First-principles data

Q: What does r2SCAN+rVV10 give for C14H12O2 [P-1]?
A: The electron density-of-states effective mass is 4.8 m0, the Nc at room temperature is 2.6e+20 cm^-3, the ΔE to next CB is 0.02 eV, the hole effective mass mh* is 8.2 m0, the density of states effective mass of holes is 6.9 m0 and the valence-band effective DOS at room temperature is 4.6e+20 cm^-3.

Task: estimate the r²SCAN result for VRh [Cmmm] (+1.6% [001] uniaxial strain).
Answer: DOS within ~0.2 eV of EF 0.563 states/eV per atom, average band velocity magnitude at EF 3.047 10⁵ m/s, elastic strain energy 3.253 meV per atom and tension-positive uniaxial stress 4.749 GPa

Q: What does r2SCAN+rVV10 give for defect chalcopyrite HgIn2Te4?
A: The 11 component of the elastic stiffness tensor in Voigt notation is 40.3 GPa, the 12 component of the elastic stiffness tensor in Voigt notation is 21.9 GPa, the 13 component of the elastic stiffness tensor in Voigt notation is 23.7 GPa, the 33 component of the elastic stiffness tensor in Voigt notation is 41.5 GPa, the 44 component of the elastic stiffness tensor in Voigt notation is 21.2 GPa and the 66 component of the elastic stiffness tensor in Voigt notation is 20.8 GPa.

Q: What does HSE06 with spin–orbit coupling give for free carriers (electrons) in Ag2MgSiTe4 [I-42m]?
A: The Seebeck coefficient at 600 K and a carrier concentration of 1e+18 cm⁻³ is -446 uV/K, the Seebeck coefficient at 600 K and a carrier concentration of 1e+19 cm⁻³ is -270 uV/K, the Seebeck coefficient at 600 K and a carrier concentration of 1e+20 cm⁻³ is -150 uV/K and the Seebeck coefficient at 600 K and a carrier concentration of 1e+21 cm⁻³ is -66 uV/K.

Q: What does r²SCAN give for LiLaZn2Ge2 [P-3m1]?
A: The mean atoms-in-molecules (AIM) charge on Li is 0.87 e, the mean atoms-in-molecules (AIM) charge on La is 1.48 e, the mean atoms-in-molecules (AIM) charge on Zn is -0.02 e and the mean atoms-in-molecules (AIM) charge on Ge is -1.16 e.

Q: What does r²SCAN give for Y4C3 [I-43d]?
A: The energy above hull (E_hull) is 52 meV per atom, the crystal binding energy relative to isolated atoms is 6.01 eV per atom and the theoretical density is 5.32 g/cc.

Q: What does r2SCAN+rVV10 give for Ag(100)/BaHBr(001) (remark: this method failed a lab check: work of separation)?
A: The interfacial work of separation is 0.446 J/m2.

Task: estimate the r²SCAN result for the (111) surface of LaMgZn2 [Fm-3m] (ending in half a plane of Zn over La and, on the other side, ending in half a plane of Zn over Mg).
Answer: average surface energy 1.07 J/m2 and average of the principal surface stresses (mean of both faces, tension positive) 1.2 N/m

Task: estimate the r2SCAN+U result for BiMn2O2(AsO4) [Pnma].
Answer: 11 component of the elastic stiffness tensor in Voigt notation 104 GPa, 12 component of the elastic stiffness tensor in Voigt notation 49.8 GPa, 13 component of the elastic stiffness tensor in Voigt notation 65.5 GPa, 22 component of the elastic stiffness tensor in Voigt notation 208 GPa, 23 component of the elastic stiffness tensor in Voigt notation 70.3 GPa and 33 component of the elastic stiffness tensor in Voigt notation 161 GPa

Task: estimate the r²SCAN result for HfTaNbC2 [Imm2] (+2% equibiaxial strain in (001), other strain components zero).
Answer: lowest zone-center optical phonon frequency (negative if imaginary) 114.4 1/cm

Task: estimate the r²SCAN result for V2MoCr [F-43m].
Answer: Re(ε) at 633 nm 0.97 and imaginary part of the dielectric constant at a wavelength of 633 nm 34

Task: estimate the r²SCAN result for VIr5 [Cmmm].
Answer: reflectivity at 450 nm 71 %, reflectivity at 550 nm 70 %, reflectivity at 633 nm 71 % and reflectivity at 650 nm 71 %

Q: What does r²SCAN give for NiRu3Al4 [Pmmm]?
A: The density of states at the Fermi level is 0.49 per eV per atom.

Task: estimate the r²SCAN result for Cu3Ga4 [C2/m].
Answer: nearest-neighbour Cu–Ga distance 2.46 angstrom and shortest Cu–Cu bond length 2.48 angstrom

Q: What does r²SCAN give for Pt12AuSb3 [P4/mmm]?
A: The imaginary dielectric function ε2 (interband only) at 3 eV is 19 and the imaginary dielectric function ε2 (interband only) at 5 eV is 7.9.

Task: estimate the r²SCAN result for NiRuRh2 [P4/mmm].
Answer: shear modulus 156 GPa, Young's modulus (Y) 392 GPa, Poisson's ratio ν 0.26, theoretical density 11.7 g/cc, bulk modulus (K) 268 GPa and universal anisotropy 0.31